BiInO3 [Pna21] by AMSET without the carriers' screening of phonons (r²SCAN's bands fitted to HSE06's, with spin-orbit coupling) => μ_p at 600 K from AMSET 1 cm2/V·s, maximum p-type power factor at 600 K from AMSET 2.8 μW/(cm K²), AMSET-predicted Seebeck coefficient α at n_h = 10¹⁹ cm⁻³ and T = 600 K 596 uV/K, ZT_max (p-type, T = 600 K, κ_ph assumed) 0.16, AMSET hole mobility along the second-best axis at 600 K 0.0 cm2/V·s, intrinsic hole–polar-phonon scattering rate at 600 K 756.4 per ps